Simulation summary

crystal & symmetry & system & method & result \\
\hline
Ca-Cu-Ga compound Ca$_2$Cu$_3$Ga$_5$ & P-4m2, No. 115 & - & r2SCAN & average volume of calcium atoms by Bader partitioning 14.1 Å3; average volume of copper atoms by Bader partitioning 17.2 Å3; average volume of gallium atoms by Bader partitioning 20.3 Å3 \\
CuSnS3 & P21/m & - & rev-vdW-DF2 & DOS within ~0.2 eV of E$_F$ 0.343 states/eV per atom \\
potassium hexaboride & Pm-3m, No. 221 & - & r2SCAN & average volume of potassium atoms by Bader partitioning 16.2 Å3; average volume of boron atoms by Bader partitioning 9.7 Å3 \\
anatase TiO2 & I41/amd & Mg on Ti's site next to N on O's site & r2SCAN & pair binding energy (positive if bound) for ($\mathrm{Mg_{Ti}}$-$\mathrm{N_{O}}$)$^{2+}$ from $\mathrm{Mg_{Ti}}^{2-}$ + $\mathrm{N_{O}}^{4+}$ 0.97 eV; pair binding energy (positive if bound) for ($\mathrm{Mg_{Ti}}$-$\mathrm{N_{O}}$)$^{0}$ from $\mathrm{Mg_{Ti}}^{2-}$ + $\mathrm{N_{O}}^{2+}$ 0.58 eV; pair binding energy (positive if bound) for ($\mathrm{Mg_{Ti}}$-$\mathrm{N_{O}}$)$^{3-}$ from $\mathrm{Mg_{Ti}}^{2-}$ + $\mathrm{N_{O}}^{-}$ -0.54 eV \\